| crystal | space group | theory | result |
|---|---|---|---|
| HoErO2Se | P21/m | r2SCAN | conventional cell volume 180.2 Å³; number of atoms in the cell 10; volume per atom 18.02 Å³ |
| Hf | Fm-3m | PET-OMAD-S (machine-learned potential) | conventional cell volume 86.55 Å³; number of atoms in the cell 4 |
| CaYO(BO3) | Pnma, orthorhombic | r2SCAN | volume of the conventional unit cell 359.0 Å³; number of atoms in the cell 28 |
| NiAlCu3 | Cm, monoclinic | PET-OMat-S (machine-learned potential) | unit cell volume 122.0 Å³; number of formula units Z 2 |
| CeEuAu2 | P21/m, monoclinic | r2SCAN | cell volume V (Z = 2) 214.8 Å³ |
| Be4AgZn | F-43m | PBE | unit cell volume (Z = 4) 250.8 Å³ |
| Li2Cu4GeSi | P4/mmm, tetragonal | r2SCAN | unit cell volume 96.00 Å³; number of formula units Z 1 |
| Ir2In5 | C2/c, monoclinic | PET-OMAD-S (machine-learned potential) | unit cell volume 568.3 Å³; number of formula units Z 4 |